{"compound": "antifluorite Mg₂Sn", "system": "under biaxial strain of +3% in the (001) plane", "method": "PET-MAD-S 1.6 (machine-learned potential)", "lowest q = 0 optical phonon frequency ν_opt (minus sign if imaginary) [cm⁻¹]": 171.5}
{"compound": "Li₂PtCl₆", "space_group": "Fm3̄m", "method": "GGA-PBEsol", "lowest q = 0 optical phonon frequency ν_opt (minus sign if imaginary) [cm⁻¹]": -180.8, "⟨ε∞⟩": 3.794, "n∞ (orientational average)": 1.948, "Δn (ne − no)": 0.000}
{"compound": "L12 Ni₃Ge", "space_group": "Pm3̄m", "method": "GGA-PBEsol", "lowest q = 0 optical phonon frequency ν_opt (minus sign if imaginary) [cm⁻¹]": 171.5}
{"compound": "BeHfSi", "space_group": "P6₃/mmc", "method": "PET-MAD-S 1.6 (machine-learned potential)", "lowest q = 0 optical phonon frequency ν_opt (minus sign if imaginary) [cm⁻¹]": 136.0}
{"compound": "Ni3GaBi", "space_group": "P-6m2", "method": "LDA", "lowest q = 0 optical phonon frequency ν_opt (minus sign if imaginary) [cm⁻¹]": 56.50}
{"compound": "Mg₂Sb", "space_group": "Fm3̄m", "method": "LDA", "lowest q = 0 optical phonon frequency ν_opt (minus sign if imaginary) [cm⁻¹]": 172.2}
{"compound": "HfSiC₂", "space_group": "P3m1", "method": "MACE-MPA-0 (machine-learned potential)", "remark": "doubtful: it relaxed to a cell whose proportions differ from the given one's by over 8%", "lowest q = 0 optical phonon frequency ν_opt (minus sign if imaginary) [cm⁻¹]": 162.9}
{"compound": "RuNiAl₂", "space_group": "P4/mmm", "system": "using the RuNiSi₂ cell parameters", "method": "GGA-PBEsol", "lowest q = 0 optical phonon frequency ν_opt (minus sign if imaginary) [cm⁻¹]": 191.3}